DFT results

compound; space group; system; functional; mean-field Curie temperature from the magnetic force theorem [K]
chromium titanium oxide (CrTiO3); R3c, rhombohedral; transition: Curie; PBE force theorem, mean field; 560
Sc2HfFe6 intermetallic; I41/amd, tetragonal; transition: Curie; PBE force theorem, mean field; 1300